- F-43m InAs(110) on I-42d CuInSe2(110): r2SCAN+rVV10 (remark: this method missed its lab check) conduction band lineup (film measured from the substrate) -0.11 eV
- rhombohedral GeTe(11-20) on a cubic ZnTe(110) substrate: r2SCAN+rVV10 with HSE06 band edges conduction band lineup (film measured from the substrate) -0.743 eV